compound, symmetry, functional, result
tetragonal BeZnTe2, "P-4m2, #115", DFT-r2SCAN, ε_∞ (r2SCAN) 7.36
C5H4Br2CuN, P21/c, r2SCAN+rVV10, "m*_h,b 2.0 m_0; hole effective mass m_h* at 18° to the [10−1] axis 25 m_0; hole effective mass m_h* at 28° to the [101] axis 41 m_0"